Computed values

| Crystal | Space group | Method | Remark | Result |
|---|---|---|---|---|
| K1 Sb1 Sn1 | #160 | HSE06 | - | volume of the conventional unit cell (hexagonal axes, 9 atoms) 333.3 Å³ |
| C2 Cs1 Ga1 S6 | #148 | r2SCAN | - | volume of the conventional unit cell (hexagonal axes) 751.9 Å³; number of atoms in the cell 30 |
| bcc tungsten | - | PBE | - | conventional cell volume 32.24 Å³; number of atoms in the cell 2; volume per atom 16.12 Å³ |
| O4 Ra2 Zr1 | #139 | HSE06 | - | unit cell volume 247.9 Å³; number of formula units Z 2; volume per atom 17.71 Å³ |
| silicon dioxide (SiO2) | #194 | r²SCAN+rVV10 | - | volume of the conventional unit cell 54.60 Å³; number of formula units Z 2 |
| Au2Cu3 | R-3m | EAM (force field) | - | conventional cell volume (hexagonal axes) 222.6 Å³; number of atoms in the cell 15 |
| Mo1 S6 W2 | #8 | r²SCAN+D3(BJ) | - | volume of the unit cell 322.4 Å³; number of atoms in the cell 18 |
| Au5 Mo1 | #65 | HSEsol | not the ground state | unit cell volume 204.9 Å³; number of formula units Z 2; volume per atom 17.08 Å³ |
| Cs3Li3Bi2 | R-3m | SCAN+rVV10 | - | volume of the conventional unit cell (hexagonal axes) 969.9 Å³; number of formula units Z 3 |
| beryllia (BeO) | #61 | r2SCAN | - | unit cell volume (16 atoms) 113.8 Å³ |
| In3Al2N5 | R3m | r2SCAN | - | cell volume (hexagonal axes) 403.6 Å³; number of atoms in the cell 30; volume per atom 13.45 Å³ |
| BaGa2SnO6 | P4/mmm | MACE-MPA-0 (machine-learned potential) | - | unit cell volume 122.4 Å³; number of atoms in the cell 10; volume per atom 12.24 Å³ |
| C2 Ge6 Si7 Sn1 | #44 | SG4 | - | volume of the unit cell 583.4 Å³; number of formula units Z 2 |
| U2NiZnSn2 | P-6m2 | SOGGA11 | doubtful | unit cell volume 120.7 Å³; number of atoms in the cell 6 |
| La2Ag4AlCdIn2 | P4mm | MACE-MPA-0 (machine-learned potential) | - | volume of the conventional unit cell 243.8 Å³; number of atoms in the cell 10 |
| Sn5SiN8 | R-3m | SOGGA | - | volume of the unit cell (hexagonal axes) 515.0 Å³; number of formula units Z 3 |
| delafossite CuInO2 | R-3m | MACE-MPA-0 (machine-learned potential) | - | unit cell volume (hexagonal axes, Z = 3) 172.8 Å³ |
| In3 Sc3 Zr2 | #193 | r2SCAN | - | cell volume V 380.5 Å³; number of atoms in the cell 16; volume per atom 23.78 Å³ |
| antimony phosphide (SbP) | #12 | r²SCAN+rVV10 | - | unit cell volume (Z = 4) 215.6 Å³ |
| Mo3Ir | Pm-3n | CHGNet 0.3.0 (machine-learned potential) | - | cell volume 123.8 Å³; number of atoms in the cell 8 |
| Al1 B2 In1 N4 | #82 | HSE06 | - | conventional cell volume 139.4 Å³; number of atoms in the cell 16; volume per atom 8.714 Å³ |
| B2 Ga1 O6 Sr1 | #148 | r2SCAN | - | unit cell volume (hexagonal axes, 30 atoms) 341.2 Å³; volume per atom 11.37 Å³ |
| Bi1 Cl6 Mn1 Rb1 | #163 | r²SCAN+U+rVV10 | - | cell volume V (18 atoms) 566.3 Å³ |
| tungsten diphosphide (WP2) | #12 | PET-OMat-S (machine-learned potential) | - | unit cell volume 179.0 Å³; number of atoms in the cell 12 |